According to r²SCAN, RbAu(IO<sub>3</sub>)<sub>4</sub> (space group C2) has a largest Pockels coefficient of 9.05 pm/V, a largest n3r of 67.8 pm/V and a largest n3r over the permittivity along the field of 8.12 pm/V.

At the r²SCAN level, Cu<sub>2</sub>ZnSiSe<sub>3</sub>S (space group Cm) shows a largest Pockels coefficient of 1.94 pm/V, a largest n3r of 43.9 pm/V and a largest n3r over the permittivity along the field of 4.25 pm/V.

According to r²SCAN, Mg<sub>2</sub>ZnSe<sub>2</sub>S (space group Cmc2<sub>1</sub>) has a largest Pockels coefficient of 0.32 pm/V, a largest n3r of 3.15 pm/V and a largest n3r over the permittivity along the field of 0.43 pm/V.

At the r²SCAN and r²SCAN+rVV10 level, Ag<sub>2</sub>AlSbTe<sub>4</sub> (space group I-4) shows a largest Pockels coefficient of 3.08 pm/V, a largest n3r of 110 pm/V and a largest n3r over the permittivity along the field of 7.09 pm/V.

According to r²SCAN, Na3La2(BO3)3 (space group Amm2) has a largest Pockels coefficient of 2.53 pm/V, a largest n3r of 13.1 pm/V and a largest n3r over the permittivity along the field of 1.04 pm/V.

According to r²SCAN, TiSnO<sub>4</sub> (space group I4<sub>1</sub>md) has a largest Pockels coefficient of 4.49 pm/V, a largest n3r of 57.5 pm/V and a largest n3r over the permittivity along the field of 0.77 pm/V.

At the r²SCAN and r²SCAN+rVV10 level, ordered Hg<sub>0.125</sub>Cd<sub>0.875</sub>Te (space group F-43m) shows a largest Pockels coefficient of 8.56 pm/V, a largest n3r of 198 pm/V, a largest n3r over the permittivity along the field of 16.9 pm/V and a refractive index of 2.849.

At the r²SCAN level, Ba3B6O11(OH)2 (space group Pc) shows a largest Pockels coefficient of 1.24 pm/V, a largest n3r of 5.90 pm/V and a largest n3r over the permittivity along the field of 0.71 pm/V.

At the r²SCAN and r²SCAN+rVV10 level, ordered MgTe<sub>0.5</sub>S<sub>0.5</sub> (space group P3m1) shows a largest Pockels coefficient of 2.22 pm/V, a largest n3r of 21.5 pm/V and a largest n3r over the permittivity along the field of 2.78 pm/V.